Computed values

(10-1)-oriented TlMgB5O10 surface (space group P21/c, no. 14) by r²SCAN => surface energy σ 0.93 J/m2
P4O7Se (space group P-1), (101) surface by r2SCAN+D4 => surface energy σ 0.13 J/m2
(11-20)-oriented GaBN2 surface (space group P3m1, no. 156), film thickness 7.2 Å by SevenNet-0 (machine-learned potential) => surface energy σ 0.44 J/m2
(112)-oriented Ca2Ag5 surface (space group Ibam, no. 72) by r²SCAN => surface energy σ 0.75 J/m2